Simulation summary

Formula & Space group & System & Theory & Remark & Result \\
\hline
Ga4Ti7O16 & No. 194 & - & r²SCAN & - & volume 12 Å³/atom \\
orthorhombic MnAl6 & - & strained +1.2% in shear between [001] and [100] & r²SCAN-L & - & density of states within about 0.4 eV of the Fermi level 0.337 states/eV per atom \\
MgTl2SiSe4 & No. 121 & - & HSE & - & computed band gap 1.2 eV \\
Hf2PdAg3 & No. 99 & - & r²SCAN & - & bulk modulus 142 GPa \\
Ba11Cd6Sb12 & C2/m & - & r²SCAN+rVV10 & - & electron density of states mass 0.44 m_e; effective density of conduction states at 300 K 7.3e+18 per cm³; distance to the next conduction band 0.05 eV; hole mass 0.33 m_e; hole density of states mass 0.45 m_e; effective density of valence states at 300 K 7.6e+18 per cm³ \\
C16H12N2O8 & No. 2 & substitutional sulfur impurity at the oxygen site, Wyckoff position 2i (0.25, 0.5, 0.7) & r²SCAN+rVV10 with HSE06 band edges & - & zero phonon line (electron capture at charge +1) 2.97 eV; relaxation energy (electron capture at charge +1) 0.25 eV; mean phonon energy (electron capture at charge +1) 79 meV; classical barrier to nonradiative capture (electron capture at charge +1) 7.46 eV; emission peak if radiative (electron capture at charge +1) 2.72 eV; emission width at 300 K (electron capture at charge +1) 0.34 eV \\
SrAg2SiS3Se & No. 1 & - & GGA-PBEsol & - & bulk modulus 51 GPa \\
Lu3CuO6 & No. 2 & - & r²SCAN+U & - & formation energy -3.1 eV/atom \\
LaCu2Ga3 & P6/mmm & - & r²SCAN & - & volume 17 Å³/atom \\
CsYBe2Cl8 & R-3 & - & r²SCAN+rVV10 & - & electron density of states mass 9.3 m_e; effective density of conduction states at 300 K 7.2e+20 per cm³; distance to the next conduction band 0.00 eV; hole mass 8.3 m_e; hole density of states mass 14 m_e; effective density of valence states at 300 K 1.3e+21 per cm³ \\
Sc2Se3 & No. 70 & substitutional nitrogen impurity at the selenium site, 16e Wyckoff site, (x, y, z) = (0.37, 0.12, 0.12) & r²SCAN with HSE06 band edges & - & transition level above valence band (0/-1) 0.01 eV; transition level below conduction band (0/-1) 1.44 eV \\
ScInSe2 & No. 160 & - & r²SCAN+rVV10 shifted to the HSE06 gap & - & refractive index at long wavelengths 3.16; electronic permittivity 9.97; refractive index at 589 nm 3.88; birefringence at long wavelengths 0.212; birefringence at 589 nm 0.429; onset of direct absorption at 1 per μm 2.19 eV \\
MnIn3Cl5 & I4/mcm & - & r²SCAN+U+rVV10 & - & net magnetic moment 0.0 μB/atom \\
ZrPtSi2 & No. 63 & - & r²SCAN & - & resistivity times mean free path along worst axis 42.0 ×10⁻¹⁶ Ω m² \\
SnSi8C & No. 8 & neutral silicon-site vacancy (site 7 of 8), 30-atom supercell, elemental reference states & GGA-PBEsol & doubtful: a reported test of magnetic order or of stability may not show what is said of it & formation energy 1.0 eV \\
Re4Si7 & No. 8 & - & HSE06 + SOC & - & undoped carriers of each sign (300 K) 5.7e+16 per cm³; undoped carriers of each sign (600 K) 2.7e+18 per cm³; undoped carriers of each sign (900 K) 1.4e+19 per cm³ \\